Computed values

compound & symmetry & theory & remark & result \\
\hline
La$_2$TeI$_2$ & P-3m1, no. 164 & r2SCAN+rVV10 & - & total magnetic moment per formula unit 0.00 μ_B \\
zinc-blende cadmium monosulfide & F-43m, no. 216 & r2SCAN & - & magnetic moment per formula unit 0.00 μB \\
LiGaSiO4 & Imma & r2SCAN & - & total magnetic moment 0.00 μB per formula unit \\
Ta$_4$GeC$_2$ & Cmcm, no. 63 & r2SCAN & - & net moment per formula unit 0.00 μB \\
FePtMnNi & Pmmm & PBE & another spin order may be lower & net magnetic moment 7.18 μB per formula unit \\
Na$_4$Li$_{12}$In$_4$GeTe$_{12}$ & I23, no. 197 & HSE06 & - & net magnetic moment 0.00 μB per formula unit \\
Na2YCo3O8 & R-3m & r2SCAN & the magnetic order is undecided & net moment 2.00 μB/formula unit \\
MnZn & Pm-3m, no. 221 & revPBE & other calculations of this phase find no net moment & magnetic moment 2.79 μB per formula unit \\
NaPuW$_2$O$_8$ & I-4, no. 82 & r2SCAN+U & - & magnetic moment 5.00 μB/formula unit \\
CdAlSbTe & R3m, no. 160 & HSE06 & - & total spin moment per formula unit 0.00 μB \\
Cd$_3$SCl$_4$ & R3m, no. 160 & r2SCAN+D4 & - & net moment per formula unit 0.00 μB \\
Sr$_3$CoO$_5$ & P-43m, no. 215 & r2SCAN+U & - & total magnetic moment 0.00 μB/formula unit \\
Pb3MnNb2O9 & Cm & PBE+U & another spin order may be lower & net magnetic moment 5.00 μB/formula unit \\
FePb$_2$ & Fmmm, no. 69 & v2-sregTM & - & magnetic moment 0.00 μB per formula unit \\
Na2UF6 & Immm & HSE06 & other calculations of this phase find no net moment & total spin moment 2.00 μB/formula unit \\
SnNbVS6 & Cm & r2SCAN & another spin order may be lower & total magnetic moment per formula unit 1.73 μB \\
PaCoAs & P3m1 & r2SCAN & - & total magnetic moment 0.00 μB per formula unit \\
BeGeB$_2$N$_4$ & I-42m, no. 121 & r2SCAN & - & total spin moment 0.00 μB/formula unit \\
Ce$_2$Pt$_4$Si$_2$P & Cm, no. 8 & r2SCAN & - & total magnetic moment per formula unit 0.02 μ_B \\
ZnCoO$_2$ & Pna2$_1$, no. 33 & r2SCANh & - & total magnetic moment per formula unit 0.00 μB \\
Mg$_2$Al$_2$Te$_2$Se$_3$ & P-3m1, no. 164 & r2SCAN+rVV10 & - & total magnetic moment 0.00 μB/formula unit \\
MgSnP$_2$ & P-4m2, no. 115 & r2SCAN & - & total magnetic moment 0.00 μB per formula unit \\
lutetium orthoborate & Pnma, no. 62 & r2SCAN & - & net magnetic moment 0.00 μB/formula unit \\
TlSe-type InGaTe$_2$ & I4/mcm, no. 140 & r2SCAN+rVV10 & - & magnetic moment 0.00 μB/formula unit \\
GeMoO$_4$ & I4$_1$md, no. 109 & BLYP & - & magnetic moment per formula unit 1.60 μB \\
InNbS$_2$ & R-3m, no. 166 & r2SCAN & - & net magnetic moment 0.00 μB per formula unit \\
Li$_3$PaO$_4$ & P2/c, no. 13 & r2SCAN & - & magnetic moment 0.00 μB/formula unit \\
SrSc2O4 & Cmcm & r2SCAN & - & total magnetic moment per formula unit 0.00 μ_B \\
EuNi$_4$Sb$_2$ & I4/mcm, no. 140 & r2SCAN & another spin order may be lower & net magnetic moment 7.05 μB/formula unit \\
CsMo$_3$Se$_3$ & P6$_3$/m, no. 176 & r2SCAN+rVV10 & - & net magnetic moment 0.00 μB per formula unit \\
TiCu$_4$In & F-43m, no. 216 & PBE & - & magnetic moment 0.77 μB per formula unit \\
BaSb2S4 & P21/c & r2SCAN+rVV10 & - & total magnetic moment per formula unit 0.00 μ_B \\